First-principles data

Task: estimate the r2SCAN result for BaIn2Ge2 [Pnma, No. 62].
Answer: conventional cell volume (20 atoms) 568.6 Å³